Computed values

* Yb2Ru3RhSi4 (P-4m2): DFT-r2SCAN occupation n_4d per Rh atom 8.4, barycentre of the filled part of the Rh 4d band referenced to the Fermi energy -3.20 eV, occupation n_3p per Si atom 2.7, barycentre of the filled part of the Si 3p band referenced to the Fermi energy -3.59 eV
* CdZnTe2 (R3m), tellurium-on-cadmium antisite defect (TeCd): r2SCAN+rVV10 with HSE06 band edges (2+/1+) CTL above the VBM 0.14 eV, (2+/1+) CTL below the CBM 1.55 eV, (1+/0) CTL above the VBM 0.55 eV, (1+/0) CTL below the CBM 1.14 eV, (0/1−) CTL above the VBM 1.11 eV, (0/1−) CTL below the CBM 0.57 eV
* InSbSe (Pm): r2SCAN+rVV10 net spin moment 0.00 μ_B/atom
* Ba2ZnSc(BO3)3 (P-1): DFT-r2SCAN electron band mass 0.72 m0
* HfZr2Ni2Pd2Sb4 (Pm): DFT-HSE06 calculated band-gap energy (incl. SOC) 0.00 eV
* Pb3Sn2STe4 (11-20) (R3m), 4.4 Å thick film: DFT-r2SCAN surface electron affinity χ 3.49 eV
* CaLaPdGe2 (C2/m): DFT-r2SCAN real part of the relative permittivity at 633 nm 6.1, absorptive part ε_2 of the complex permittivity for 633 nm light 15
* MnFeCo2P2 (Pmc21): DFT-r2SCAN mean atomic volume 11.1 Å³ per atom
* Tl2S5 (P212121): r2SCAN+rVV10 calculated bandgap 1.82 eV [experimental value: Tl2S5 (phase not stated): band gap = 1.5 eV]
* P63mc MoN(10-10) on F-43m ZnSe(100): r2SCAN+rVV10 minimum atom–atom distance between film and substrate 2.04 Å
* HfZr3Se6Te2 (P3m1), +1.5% biaxial strain in the (0001) plane, other dimensions held: r2SCAN+D3(BJ) mean nearest-neighbor separation 2.731 Å, d_min(Te–first shell) 2.888 Å, longest Te bond length in the first coordination shell 2.913 Å
* Pd2GaAl (P21): DFT-r2SCAN optical absorption per unit volume of a small spherical particle in water between 400 and 700 nm 16 μm²/μm³, optical absorption per unit volume of a small spherical particle in water between 700 and 1350 nm 5.5 μm²/μm³